| formula | space group | system | method | density of states within about 0.2 eV of the Fermi level [states/eV per atom] | mean Fermi velocity [10⁵ m/s] | Drude plasma energy (mean over directions) [eV] | Drude plasma energy (in the basal plane) [eV] | Drude plasma energy (along c) [eV] | resistivity times mean free path, ρλ (mean over directions) [10⁻¹⁶ Ω m²] |
|---|---|---|---|---|---|---|---|---|---|
| AgCu2Sb | P-6m2 | on the lattice of InCu2Sb | r2SCAN | 0.467 | 8.201 | 7.130 | 7.102 | 7.185 | 8.844 |